Simulation summary

GaSb(100) [F-43m]/P(010) [Cmce] heterostructure by r²SCAN+rVV10 with HSE06 band edges => valence offset (film less substrate) 0.27 eV, conduction offset (film less substrate) 0.50 eV
tetragonal CaCoRuC2 (#119) by DFT (r2SCAN) => reflectance (450 nm) 37 %, reflectance (550 nm) 39 %, reflectance (633 nm) 42 %, reflectance (650 nm) 42 %